r²SCAN gives Bi4Cu3V2O14 (No. 2) a magnitude of the Cu spin magnetic moment with spin-orbit coupling of 0.63 Bohr magnetons.
r²SCAN predicts that Mn2Pt3Ga (C2/m) has a magnitude of the Mn spin magnetic moment with spin-orbit coupling of 3.99 Bohr magnetons, a magnitude of the Pt spin magnetic moment with spin-orbit coupling of 0.13 Bohr magnetons and a total spin magnetization with SOC of 4.32 μB per formula unit.
r²SCAN gives Ba2MnIr3O12 (R-3m) a magnitude of the Mn spin magnetic moment with spin-orbit coupling of 2.38 Bohr magnetons and a magnitude of the Ir spin magnetic moment with spin-orbit coupling of 0.53 Bohr magnetons.
r2SCAN+rVV10 gives RbNaPuS3 (No. 11) a magnitude of the Pu spin magnetic moment with spin-orbit coupling of 3.78 Bohr magnetons and a total spin magnetization with SOC of 3.86 μB per formula unit.
r²SCAN gives Nb2VSn (P42/mmc) a magnitude of the V spin magnetic moment with spin-orbit coupling of 1.63 Bohr magnetons.
r2SCAN+U+rVV10 predicts that HgFeCl2 (C2/m) has a magnitude of the Fe spin magnetic moment with spin-orbit coupling of 3.61 Bohr magnetons.
r²SCAN gives AuCr2S4 (No. 227) a magnitude of the Cr spin magnetic moment with spin-orbit coupling of 2.72 Bohr magnetons and a total spin magnetization with SOC of 5.31 μB per formula unit.
r²SCAN gives Ta4FeRh (No. 124) a magnitude of the Fe spin magnetic moment with spin-orbit coupling of 1.38 Bohr magnetons and a total spin magnetization with SOC of 0.83 μB per formula unit.